compound	symmetry	functional	formation energy [eV/atom]
Ni6Zn5In	Immm, orthorhombic	r2SCAN	-0.2